## CsTlHg2Se4 (I222)
r2SCAN+rVV10 results
unit cell volume: 534.9 Å³
number of formula units Z: 2

## 2H-AgInO2 (P63/mmc)
SevenNet-l3i5+D3(BJ) (machine-learned potential) results
unit cell volume: 120.7 Å³
number of formula units Z: 2

## Ag3Al4Ir6Rh3 (Cm)
DFT-r2SCAN results
unit cell volume (32 atoms): 465.5 Å³

## Cd2SeTe (Cm)
DFT-PBEsol results
unit cell volume: 747.0 Å³
number of formula units Z: 6

## Ag10Cd3Gd5Mg2 (I4/mmm)
DFT-r2SCAN results
unit cell volume: 857.6 Å³
number of formula units Z: 2
volume per atom: 21.44 Å³

## ZrNb2Al2 (P4/mbm)
DFT-PBEsol results
unit cell volume (10 atoms): 177.3 Å³

## AlAs2Ca3LiSe2 (P2/m)
r2SCAN+rVV10 results
unit cell volume: 414.4 Å³
number of atoms in the cell: 18
volume per atom: 23.02 Å³

## inverse perovskite Ca3OSn
DFT-PBEsol results
unit cell volume (5 atoms): 109.2 Å³

## CuAu-ordered In0.5Ga0.5P
DFT-r2SCAN results
unit cell volume (4 atoms): 91.56 Å³

## elemental silicon
DFT-PBE results
unit cell volume (8 atoms): 166.3 Å³

## Mg2RuSi2 (C2/m)
DFT-r2SCAN results
unit cell volume (20 atoms): 336.2 Å³

## C4H12I4N2 (P-1)
DFT-r2SCAN results
unit cell volume (Z = 1): 333.2 Å³

## wolframite indium orthoniobate
DFT-PBEsol results
unit cell volume: 144.7 Å³
number of atoms in the cell: 12
volume per atom: 12.06 Å³

## ScZr2 (C2/c)
DFT-r2SCAN results
unit cell volume: 284.4 Å³
number of atoms in the cell: 12

## half-Heusler titanium cobalt antimonide
DFT-PBEsol results
unit cell volume: 196.9 Å³
number of formula units Z: 4

## PtScSn (P-62m)
DFT-r2SCAN results
unit cell volume (Z = 3): 175.8 Å³
volume per atom: 19.53 Å³